First-principles data

Compound	Space group	System	Theory	Remark	Lattice thermal conductivity [W/(m K)]	Isotopically pure lattice thermal conductivity [W/(m K)]	Lattice thermal conductivity in 100 nm grains [W/(m K)]	Lattice thermal diffusivity [mm²/s]	Isochoric heat capacity [MJ/(m³ K)]	Heat capacity weighted anharmonic linewidth percent of frequency
TiGeSi	No. 15	at 600 K	DFT-r2SCAN	metallic, and in good metals electrons carry most of the heat; by r2SCAN, their part is 55 W/(m K) at 300 K; the lattice part leaves out scattering by electrons, so may be too high	5.6	5.7	4.1	2.1	2.70	1.7